DFT results

[r2SCAN+rVV10] RbRaVS4 (space group P21/m): distance between the nearest vanadium and sulfur atoms = 2.13 Å, distance between the nearest radium and sulfur atoms = 3.21 Å, distance between the nearest rubidium and sulfur atoms = 3.42 Å
[DFT-r2SCAN] Pu2ONBr (space group C2/m): distance between the nearest plutonium and nitrogen atoms = 2.26 Å, distance between the nearest plutonium and oxygen atoms = 2.26 Å, distance between the nearest plutonium and bromine atoms = 3.24 Å
[DFT-r2SCAN] ScPt3Ga2 (space group P63/mmc): distance between the nearest platinum and gallium atoms = 2.54 Å, distance between the nearest scandium and platinum atoms = 2.87 Å
[DFT-r2SCAN] Mg4Rh2Bi5 (space group P2/m): distance between the nearest magnesium and rhodium atoms = 2.64 Å, distance between the nearest rhodium and bismuth atoms = 2.82 Å, distance between the nearest magnesium and bismuth atoms = 3.10 Å
[DFT-r2SCAN] Y2InGa (space group P4/mmm): distance between the nearest yttrium and gallium atoms = 3.10 Å, distance between the nearest yttrium and indium atoms = 3.28 Å
[r2SCAN+rVV10] Y4O (space group C2/c): distance between the nearest yttrium and oxygen atoms = 2.19 Å
[r2SCAN+rVV10] RbLaSiSe4 (space group P21/m): distance between the nearest silicon and selenium atoms = 2.24 Å, distance between the nearest lanthanum and selenium atoms = 3.02 Å, distance between the nearest rubidium and selenium atoms = 3.44 Å
[DFT-r2SCAN] Ti4Cu3Zn2 (space group C2/m): nearest-neighbour Cu–Cu distance = 2.50 Å, distance between the nearest copper and zinc atoms = 2.57 Å, distance between the nearest titanium and copper atoms = 2.61 Å